* WFe$_{22}$B$_{6}$ (F$\bar{4}$3m, cubic): r²SCAN sizes of spin moments (with spin-orbit coupling, W) 0.60 μB, sizes of spin moments (with spin-orbit coupling, B) 0.21 μB, net spin moment (with spin-orbit coupling) 51.13 μB per formula unit
* RbTl$_{2}$PuI$_{6}$ (R3, rhombohedral): r²SCAN+rVV10 sizes of spin moments (with spin-orbit coupling, Pu) 4.76 μB, net spin moment (with spin-orbit coupling) 4.87 μB per formula unit
* K$_{3}$Ca$_{2}$WO$_{6}$ (C2/m, monoclinic): r²SCAN+U sizes of spin moments (with spin-orbit coupling, W) 0.42 μB
* Nb$_{11}$Co$_{4}$Ir$_{9}$ (Cmmm, orthorhombic): r²SCAN sizes of spin moments (with spin-orbit coupling, Co) 0.76 μB
* MoPt$_{12}$Al$_{3}$ (P4/mmm, tetragonal): r²SCAN sizes of spin moments (with spin-orbit coupling, Mo) 0.54 μB, net spin moment (with spin-orbit coupling) 0.57 μB per formula unit
* PbCoBr$_{4}$ (Cmcm, orthorhombic): r²SCAN+U+rVV10 sizes of spin moments (with spin-orbit coupling, Co) 2.60 μB
* Sr$_{2}$AgUS$_{5}$ (Cmc2$_{1}$, orthorhombic): r²SCAN+rVV10 sizes of spin moments (with spin-orbit coupling, U) 1.08 μB
* CeAmPo$_{6}$ (Amm2, orthorhombic): r²SCAN+rVV10 sizes of spin moments (with spin-orbit coupling, Ce) 0.92 μB, sizes of spin moments (with spin-orbit coupling, Am) 6.26 μB, net spin moment (with spin-orbit coupling) 7.09 μB per formula unit
* Bi2MnTe4 (C2/m): r²SCAN+rVV10 sizes of spin moments (with spin-orbit coupling, Mn) 4.39 μB
* FeNi6Pt5 (Immm): r²SCAN sizes of spin moments (with spin-orbit coupling, Fe) 3.31 μB, sizes of spin moments (with spin-orbit coupling, Ni) 0.92 μB, sizes of spin moments (with spin-orbit coupling, Pt) 0.34 μB, net spin moment (with spin-orbit coupling) 9.97 μB per formula unit
* Hg$_{2}$TcF$_{5}$ (C2/m, monoclinic): r²SCAN+rVV10 sizes of spin moments (with spin-orbit coupling, Tc) 1.81 μB, net spin moment (with spin-orbit coupling) 3.23 μB per formula unit
* strontium cerium plutonium nitride Sr₄Ce₃PuN₈ (R3̄m): r²SCAN sizes of spin moments (with spin-orbit coupling, Pu) 3.46 μB, net spin moment (with spin-orbit coupling) 3.83 μB per formula unit